When FeOF in Pmn21 is calculated with r2SCAN+U, the elastic constant C44 is 107 GPa, the elastic constant C55 is 69.8 GPa and the elastic constant C66 is 60.2 GPa.

When AuPd2V in No. 47 is calculated with DFT-r2SCAN, the elastic constant C11 is 232 GPa, the elastic constant C12 is 150 GPa, the elastic constant C13 is 111 GPa, the elastic constant C22 is 237 GPa, the elastic constant C23 is 148 GPa and the elastic constant C33 is 258 GPa.

We ran r2SCAN+U on LaZnFeTiO6 in Pc and found that its elastic constant C44 is 61.6 GPa, its elastic constant C55 is 79.2 GPa, its elastic constant C66 is 64.0 GPa, its elastic constant C15 is 0.5 GPa, its elastic constant C25 is 0.2 GPa and its elastic constant C35 is 2.9 GPa.

When GaS2 in No. 2 is calculated with r2SCAN+rVV10, the elastic constant C45 is -1.1 GPa, the elastic constant C46 is -2.2 GPa and the elastic constant C56 is 0.5 GPa.

When CuYCaSe3 in No. 11 is calculated with DFT-r2SCAN, the elastic constant C44 is 23.4 GPa, the elastic constant C55 is 28.2 GPa, the elastic constant C66 is 38.4 GPa, the elastic constant C15 is -3.0 GPa, the elastic constant C25 is -1.8 GPa and the elastic constant C35 is 4.5 GPa.

When Sn6Ti6Zr in No. 191 is calculated with DFT-r2SCAN, the elastic constant C11 is 190 GPa, the elastic constant C12 is 52.8 GPa, the elastic constant C13 is 56.0 GPa, the elastic constant C33 is 179 GPa and the elastic constant C44 is 63.7 GPa.

When CuPtPdFe in No. 119 is calculated with DFT-r2SCAN, the elastic constant C11 is 273 GPa, the elastic constant C12 is 149 GPa, the elastic constant C13 is 179 GPa, the elastic constant C33 is 242 GPa, the elastic constant C44 is 112 GPa and the elastic constant C66 is 104 GPa.

We ran r2SCAN+rVV10 on CsBr3 in Pnma and found that its elastic constant C44 is 2.3 GPa, its elastic constant C55 is 5.3 GPa and its elastic constant C66 is 4.4 GPa.

We ran DFT-r2SCAN on Sn2Au3Pd4 in No. 12 and found that its elastic constant C46 is -8.4 GPa.

When ordered Ge0.4375Si0.5625 in No. 1 is calculated with DFT-r2SCAN, the elastic constant C11 is 179 GPa, the elastic constant C12 is 25.4 GPa, the elastic constant C13 is 53.6 GPa, the elastic constant C22 is 179 GPa, the elastic constant C23 is 53.6 GPa and the elastic constant C33 is 150 GPa.

We ran r2SCAN+rVV10 on C11H18N4S3 in P21 and found that its elastic constant C11 is 15.2 GPa, its elastic constant C12 is 7.6 GPa, its elastic constant C13 is 9.7 GPa, its elastic constant C22 is 15.0 GPa, its elastic constant C23 is 8.7 GPa and its elastic constant C33 is 16.1 GPa.

We ran DFT-r2SCAN on Mn2PtGe in P4/mmm and found that its elastic constant C11 is 182 GPa, its elastic constant C12 is 96.3 GPa, its elastic constant C13 is 103 GPa, its elastic constant C33 is 215 GPa, its elastic constant C44 is 72.6 GPa and its elastic constant C66 is 52.5 GPa.